Simulation summary

[HSE06] Sr2YPtO6 [P21/c, No. 14]: largest sphere-integrated Pt moment magnitude = 0.40 μ_B, largest sphere-integrated O moment magnitude = 0.10 μ_B
[HSE06] NiPtHfO6 [P42nm, No. 102]: largest sphere-integrated Ni moment magnitude = 1.67 μ_B, largest sphere-integrated Pt moment magnitude = 0.56 μ_B, largest sphere-integrated O moment magnitude = 0.18 μ_B
[HSE06] CsLaMnCl6 [P312]: largest sphere-integrated Mn moment magnitude = 4.51 μ_B
[HSE06] Bi3Mn2Sb3O14 [R-3m]: largest sphere-integrated Mn moment magnitude = 4.26 μ_B